Compound  Space group  System  Functional  Remark  Result
Ni3As2  #72  -  r2SCAN meta-GGA  -  states at the Fermi level 0.45 per eV per atom
Zr2Mn2C3  #12  -  r2SCAN meta-GGA  -  electrons per atom (filled shells, Zr 4d) 2.9; electrons per atom (filled shells, Mn 3d) 5.6; band centre from the Fermi level (filled shells, Mn 3d) -2.91 eV; electrons per atom (filled shells, C 2p) 3.4; band centre from the Fermi level (filled shells, C 2p) -3.62 eV
Dy3NiGaS7  #173  -  r2SCAN and HSE06  -  strongest infrared line 210 cm-1; strongest infrared line's intensity 1522 km/mol; total infrared intensity 4881 km/mol; highest polar longitudinal frequency 406 cm-1
LaYNpO6  #163  -  r2SCAN+U  -  sizes of spin moments (with spin-orbit coupling, Np) 0.97 μB; net spin moment (with spin-orbit coupling) 0.94 μB per formula unit
Mg14NiBi  P-6m2  -  r2SCAN meta-GGA  -  bulk modulus 44 GPa
PdPtB  #31  -  r2SCAN meta-GGA  -  plasma frequency 5.65 eV; rms Fermi velocity 8.42 ×10⁵ m/s; resistivity times mean free path 13.3 ×10⁻¹⁶ Ω m²; lowest plasma frequency 4.43 eV; highest plasma frequency 6.71 eV; resistivity times mean free path along best axis 9.29 ×10⁻¹⁶ Ω m²
anti-K2NiF4-type Sr4P2O  -  -  r2SCAN+rVV10 shifted to the HSE06 gap  -  refractive index at 589 nm (across c) 3.00; refractive index at 589 nm (along c) 2.71
TaSeS  R-3m  2 + 2 superlattice  rev-vdW-DF2  -  volume 21 Å³/atom
Ga2SeS2  #9  -  r2SCAN meta-GGA  -  mean Bader charge (Ga) 1.24 e; mean Bader charge (Se) -0.72 e; mean Bader charge (S) -0.88 e
CuZrNS  #166  temp. 300 K  r2SCAN meta-GGA  -  cubic forces at classical thermal displacements percent of harmonic 16; four phonon percent of heat carrying phonons scattering 18; tunnelling percent of conductivity 7
Ga2Al2As2O9  #55  As-on-Ga antisite defect, at the chemical potential limit most favorable to the defect  r2SCAN with HSE06 band edges  further charges may be stable  formation energy with Fermi level at valence band top (charge -4) 18.24 eV
Y3Mn4Sn4  Immm  -  DFT (PBEsol)  -  net moment 1.1 μB/atom
half-Heusler HfCoSb  #216  -  vdW-DF3-opt2  -  energy of formation -0.7 eV/atom
CsAg3Se2  #12  (20-1) facet, outermost layer Ag, subsurface AgSe  r2SCAN+rVV10  -  surface energy 0.5 J/m2
SrNi2(AsO4)2  #148  -  r2SCAN+U  -  distance to the next valence band of its spin 0.02 eV
NaAcNbN3  #15  -  HSE06 hybrid DFT  -  theoretical band gap 1.7 eV